Calculated properties

| Formula | Symmetry | Theory | Remark | Result |
|---|---|---|---|---|
| Th<sub>4</sub>Pt<sub>4</sub>CdPb | No. 83 | r²SCAN | - | magnetic moment 0.00 μB/formula unit |
| LaAcO2Te | I4mm | r2SCAN+rVV10 | - | magnetic moment per formula unit 0.00 μB |
| LaCuTeSe | Pmmn | r²SCAN | - | net magnetic moment per formula unit 0.00 μB |
| BePbP<sub>2</sub> | No. 122 | r²SCAN | - | total spin moment 0.00 μB/formula unit |
| MnAl<sub>4</sub> | No. 229 | PBE | - | magnetic moment 0.00 μB per formula unit |
| Nb6MoRu | I4/mmm | r2SCAN+rVV10 | - | magnetic moment per formula unit 0.00 μB |
| SrTi<sub>2</sub>As<sub>2</sub>O | No. 123 | PBEsol | - | total spin moment 0.00 μB/formula unit |
| MgNi<sub>5</sub>As<sub>4</sub> | No. 139 | r2SCAN+rVV10 | - | magnetic moment 0.00 μB/formula unit |
| MgSn<sub>2</sub>VO<sub>6</sub> | No. 146 | r2SCAN+U | - | magnetic moment 0.00 μB per formula unit |
| ScGa<sub>2</sub> | No. 74 | r²SCAN | - | net moment per formula unit 0.00 μB |
| Na3Pt3Sb2 | R-3m | r²SCAN | - | magnetic moment per formula unit 0.00 μB |
| alpha-EuB<sub>2</sub>O<sub>4</sub> | - | HSE06 | the magnetic order is undecided | magnetic moment per formula unit 7.0 μB |
| cubic antiperovskite Ca<sub>3</sub>PN | - | r²SCAN | - | net magnetic moment 0.00 μB/formula unit |
| CsHf4O7N | P42/m | r²SCAN | - | magnetic moment 0.00 μB per formula unit |
| VO(AsO<sub>4</sub>) | No. 14 | r²SCAN | - | total magnetic moment 0.00 μB/formula unit |
| YFe<sub>2</sub>Al<sub>2</sub> | No. 139 | HSE06 | doubtful: it relaxed to a cell whose proportions differ from the given one's by over 8%; other calculations of this phase find no net moment | magnetic moment per formula unit 5.30 μB |